When a 2D sheet of WReSeS<sub>3</sub> (uniaxial Δa/a<sub>0</sub> = +1%, with a the shortest lattice vector) is calculated with r2SCAN meta-GGA, the transverse in-plane strain ε<sub>trans</sub> is -0.232 %.